Calculated properties

formula  symmetry  case  functional  remark  result
MoZnB4  Immm  -  BEEF-vdW  -  density of states within about 0.2 eV of the Fermi level 0.329 states/eV per atom
Ta7Pt  I4/mmm  -  PBEsol  -  density of states within about 0.2 eV of the Fermi level 0.677 states/eV per atom
WRu8  I4/mmm  -  HSE12s  -  density of states within about 0.2 eV of the Fermi level 0.877 states/eV per atom
MoIr5  Cmmm  at 8 GPa  PBEsol  -  density of states within about 0.2 eV of the Fermi level 0.711 states/eV per atom
LaSc2Si4  Immm  -0.5% biaxial strain in the (001) plane  SG4  -  density of states within about 0.2 eV of the Fermi level 0.424 states/eV per atom; energy relative to the unstrained cell 0.741 meV/atom; mean in-plane stress, positive in tension -1.189 GPa
MnRh2Al3  P4/mmm  -  LDA  -  density of states within about 0.2 eV of the Fermi level 0.499 states/eV per atom; spin polarisation near the Fermi level -66.14 %; largest spin moment on one atom 1.562 μB
BaMg2AgIn  I4mm  -  LDA  -  density of states within about 0.2 eV of the Fermi level 0.825 states/eV per atom
Ni2AsSe2  -  sheet, two layers, turned 180°, Se over As  vdW-DF  -  density of states within about 0.2 eV of the Fermi level 0.540 states/eV per atom
HfGeP  P4/nmm  -  r2SCAN  -  density of states within about 0.2 eV of the Fermi level 0.295 states/eV per atom
Nb7Ge  I4/mmm  +3% [110] uniaxial strain, lateral dimensions fixed  r2SCAN  -  density of states within about 0.2 eV of the Fermi level 1.143 states/eV per atom; energy relative to the unstrained cell 10.32 meV/atom; uniaxial stress, positive in tension 6.375 GPa
(11-20) Ir2Rh7 surface  P-31m  t_film = 9.3 Å  r²SCAN-L  -  density of states within about 0.2 eV of the Fermi level 1.365 states/eV per atom
VRh3  P63/mmc  -  BLYP  -  density of states within about 0.2 eV of the Fermi level 0.668 states/eV per atom
(110) Sc3Se2S2 surface  C2/m  t_film = 3.5 Å  PBEsol  doubtful: a missing or small moment may come from starting with too little spin, or none  density of states within about 0.2 eV of the Fermi level 0.860 states/eV per atom
Mo4SnGeC2  P-6m2  -  LDA  -  density of states within about 0.2 eV of the Fermi level 0.573 states/eV per atom
Ta4CuAgGa2  Pm  -  r2SCAN  -  density of states within about 0.2 eV of the Fermi level 0.423 states/eV per atom
V3Al  Cmmm  (010) surface, 4.2 Å film  r2SCAN  -  density of states within about 0.2 eV of the Fermi level 1.085 states/eV per atom